Simulation summary

[r²SCAN] MgRh2As (space group Fm-3m, No. 225): unit cell volume = 229.4 Å³, number of atoms in the cell = 16
[PBE0] zinc tin antimonide (space group I-42d, No. 122): unit-cell volume = 505.0 Å³, number of atoms in the cell = 16
[GGA-PBE] titanium orthosilicate (space group F-43m, No. 216): unit-cell volume (Z = 4) = 502.6 Å³
[r²SCAN] Zr4CrAlN2 (space group P-6m2, No. 187) (remark: doubtful): volume of the unit cell (Z = 1) = 125.9 Å³, volume per atom = 15.74 Å³
[GGA-PBEsol] HgCdS2 (space group P4/mmm, No. 123): unit cell volume = 80.34 Å³, number of formula units Z = 1, volume per atom = 20.09 Å³
[r²SCAN] Sr3PtTe4 (space group P-1, No. 2): cell volume = 274.5 Å³, number of formula units Z = 1
[revTPSS] WSi (space group P213, No. 198): conventional cell volume (8 atoms) = 114.0 Å³, volume per atom = 14.25 Å³
[BEEF-vdW] RbAgBr3 (space group I4/m, No. 87): volume of the conventional unit cell = 684.8 Å³, number of atoms in the cell = 20
[GGA-PBEsol] CaCd3O4 (space group Pmmm): conventional cell volume (8 atoms) = 104.2 Å³
[r²SCAN] Ir3Ga (space group Fm-3m, No. 225): unit cell volume (16 atoms) = 234.0 Å³, volume per atom = 14.62 Å³
[r2SCAN+U] Li3Co5O8 (space group R-3m, No. 166): unit cell volume (hexagonal axes) = 410.9 Å³, number of atoms in the cell = 48
[GGA-PBEsol] Sr2HfNbO6 (space group P21/c, No. 14): volume of the conventional unit cell (20 atoms) = 263.2 Å³, volume per atom = 13.16 Å³
[r²SCAN] Mg2Ge3O8 (space group C2/m): unit-cell volume (Z = 2) = 269.0 Å³
[r2SCAN+rVV10] In3BiSe (space group P21/m, No. 11): cell volume V (10 atoms) = 299.6 Å³
[PET-OMat-S (machine-learned potential)] Pb4SSe3 (space group R-3m, No. 166): conventional cell volume (hexagonal axes) = 702.1 Å³, number of atoms in the cell = 24
[r²SCAN] HfPt3 (space group P63/mmc, No. 194): unit cell volume = 128.8 Å³, number of atoms in the cell = 8
[r²SCAN] TiCoOsGa (space group F-43m): volume of the conventional unit cell (16 atoms) = 211.2 Å³
[TM] Ni3Ag3Sn2 (space group P-6m2): unit cell volume = 122.2 Å³, number of formula units Z = 1, volume per atom = 15.28 Å³
[GGA-PBEsol] Ta4MoRuC2N4 (space group Cm, No. 8): conventional cell volume (Z = 2) = 269.7 Å³, volume per atom = 11.24 Å³
[r2SCAN+rVV10] Ge5S4Se (space group R-3m, No. 166): cell volume V (hexagonal axes) = 595.7 Å³, number of formula units Z = 3, volume per atom = 19.86 Å³
[r²SCAN] TiAlBr5Cl (space group P1): unit cell volume = 203.1 Å³, number of formula units Z = 1, volume per atom = 25.39 Å³
[GGA-PBEsol] Ti6TlB11 (space group R-3m): cell volume V (hexagonal axes, 108 atoms) = 1017 Å³, volume per atom = 9.420 Å³
[r²SCAN] Ni5IrZn4 (space group P4/mmm, No. 123): unit cell volume = 117.9 Å³, number of atoms in the cell = 10
[r²SCAN] NaCu4S3 (space group P4/mmm, No. 123): unit cell volume (8 atoms) = 129.7 Å³